Calculated properties

Al3Ga2N3As2 [C2]
functional: PBE0
calculated Eg: 2.69 eV

TlSe (100) on a CaAgP (10-10) substrate
functional: r2SCAN+rVV10 with HSE06 band edges
hole barrier from the film into the substrate: -0.691 eV
electron barrier from the substrate into the film: -0.310 eV

Mg2PtSi2 (magnesium platinum silicide) [C2/m]
functional: r2SCAN
avg. Im ε_inter for λ from 800 to 2500 nm: 23

Fm-3m Rh(110) on Pmmn Ag3Sn(100)
functional: r2SCAN+rVV10
work of separation W_sep: 3.27 J/m^2
minimum interfacial distance: 2.66 angstrom
work function of the film minus that of the substrate: 0.04 eV

Rb2Sn2S5 (rubidium tin sulfide) [C2/c]
functional: r2SCAN+rVV10
calculated min. direct gap (incl. SOC): 2.04 eV

Ca2Zn2Ga [Immm]
functional: r2SCAN
resistivity × MFP, worst axis: 20.0 ×10⁻¹⁶ Ω m²

rock-salt gallium nitride [Fm-3m], (100)-oriented surface, top layer GaN, then GaN, from the bulk band edges
functional: r2SCAN
surface ionization potential: 4.82 eV
experiment: GaN (P63mc): surface ionisation energy = 7.5 eV (p-type; sum of electron affinity and band gap)

Ag3NSeO3 [R3c], start: r²SCAN
functional: GW (G0W0@r2SCAN)
calculated Eg: 2.10 eV

Y5Sc4Al4 [C2/m]
functional: r2SCAN
elastic stiffness C11: 102 GPa
elastic stiffness C12: 50.4 GPa
elastic stiffness C13: 22.5 GPa
elastic stiffness C22: 100 GPa
elastic stiffness C23: 41.4 GPa
elastic stiffness C33: 110 GPa

ScAgIn2 intermetallic [Fm-3m]
functional: HSE06
E_form: -0.23 eV/atom

NiGaTe2 [I-42d]
functional: HSE06
calculated minimum vertical gap between the valence and conduction bands: 0.06 eV

Ho3Pt2Ga9 intermetallic [Immm]
functional: r2SCAN
R(450 nm): 56 %
R(550 nm): 56 %
R(633 nm): 57 %
R(650 nm): 57 %

Co2Ir3NiAl6 intermetallic [Pm]
functional: PET-OMat-S (machine-learned potential)
remark: without LO-TO splitting
highest Γ-point phonon frequency: 430 cm^-1

Gd3ZnAlS7 (gadolinium zinc aluminum sulfide) [P63], at a temperature of 600 K
functional: r2SCAN
Λ_median of heat-carrying phonons: 12 nm
median group velocity vg of the heat carriers: 2.0 km/s
median lifetime of heat-carrying phonons: 5.1 ps

Pb3ZrTi2O9 (lead zirconium titanium oxide) [Pmm2], substitutional Eu on the Pb site (EuPb), Wyckoff position 1a (0, 0, 0)
functional: r2SCAN with HSE06 band edges
E(0/+1) - E_VBM: 1.72 eV
E_CBM - E(0/+1): 1.67 eV

Sc3Ag2Zn4 intermetallic [C2/m]
functional: r2SCAN
elastic stiffness C46: -12.5 GPa

Fe2IrPd intermetallic [P4/mmm]
functional: r2SCAN with spin–orbit coupling
magnetocrystalline anisotropy energy per unit volume: -4.31 MJ/m³
MCA energy: -0.73 meV per magnetic atom

MgAgAs-type TiPtGe, Ge vacancy (VGe)
functional: r2SCAN with HSE06 band edges
remark: further charges may be stable
E(0/+1) - E_VBM: 0.55 eV
E_CBM - E(0/+1): 1.07 eV
E(-1/0) - E_VBM: 0.60 eV
E_CBM - E(-1/0): 1.03 eV
E(-2/-1) - E_VBM: 0.93 eV
E_CBM - E(-2/-1): 0.69 eV

V5GaGe2 (vanadium gallium germanide) [I4/mcm]
functional: r2SCAN
remark: metallic, and in good metals electrons carry most of the heat
ratio of bulk to shear moduli (K/G): 1.37
longitudinal speed of sound: 6.28 km/s
transverse sound velocity: 3.82 km/s
average sound velocity: 4.22 km/s
Debye temperature: 522 K
κ_min: 1.3 W/m·K

barium dysprosium niobate (Ba2DyNbO6) [Fm-3m]
functional: r2SCAN
average volume per atom: 15.2 Å^3/atom

Cd3Tl2Sb3 [C2/m]
functional: r2SCAN shifted to the HSE06 gap with spin–orbit coupling
calculated blueshift of the absorption onset from the bandgap: 0.25 eV
direct absorption edge (α = 10 μm⁻¹): 0.88 eV
direct absorption coefficient at 589 nm: 65 per μm
η_max of an ideal 0.5 μm thick solar cell (direct transitions only): 1.9 %

amorphous Ge15Te45Se40 (at.%)
functional: r2SCAN+rVV10
remark: a learned potential made the glass; its conductivities tend to be high
glass-limit thermal conductivity at 300 K from Cahill's formula: 0.23 W/m·K
κ_min (Cahill-Pohl, high-T limit): 0.24 W/m·K
longitudinal sound velocity vl: 2.12 km/s
vT: 1.13 km/s

RbO (001)/MgSc2S4 (110)
functional: r2SCAN+rVV10
work of separation W_sep: 1.02 J/m^2
minimum interfacial distance: 1.96 angstrom
interfacial dipole energy: -2.92 eV

monoclinic ZrO2 (111) on a RbF (100) substrate
functional: r2SCAN+rVV10 with HSE06 band edges
hole barrier from the film into the substrate: 0.796 eV
electron barrier from the substrate into the film: -1.74 eV

AlNbCl8 [Cmcm]
functional: r2SCAN+rVV10
Nb NQCC (absolute value): 78.3 MHz
highest Nb NQR frequency: 12.8 MHz

FeAl [P4/mmm], (110) surface
functional: r2SCAN
work function: 4.52 eV

Sr2PdPt3As4 [P-4m2]
functional: r2SCAN
ε2^inter(3 eV): 7.8
ε2^inter(5 eV): 6.9

Rb2UPu2S6 (rubidium uranium plutonium sulfide) [C2/m]
functional: r2SCAN+rVV10
NN U–S separation: 2.70 angstrom
NN Pu–S separation: 2.79 angstrom
NN Rb–S separation: 3.35 angstrom

Mg2Mn3O7 (magnesium manganese oxide) [P-1]
functional: r2SCAN+U
hole effective mass at 3° from the b axis: 2.7 m0
effective hole mass along a direction tilted 3° from the normal to the b–c plane: 19 m0

LaMgMnSnO6 [Pc]
functional: r2SCAN+U
DOS effective mass md* of the conduction band: 2.7 m0
conduction-band effective DOS at 300 K: 1.1e+20 per cm³
separation between the lowest conduction band and the next one of the same spin: 1.68 eV
hole effective mass mh*: 4.2 m0
density of states effective mass of holes: 6.1 m0
NV (300 K): 3.8e+20 per cm³

Al2NP [R3m], -2.4% isotropic strain within the (0001) plane
functional: HSE06+D3(BJ)
remark: doubtful: the cell isn't fully relaxed
average volume per atom: 14.0 Å^3/atom

Ca2ScIr7P3 (calcium scandium iridium phosphide) [Cm]
functional: r2SCAN
average Bader volume of Ca: 11.7 Å³
average Bader volume of Sc: 8.9 Å³
average Bader volume of Ir: 19.1 Å³
average Bader volume of P: 14.4 Å³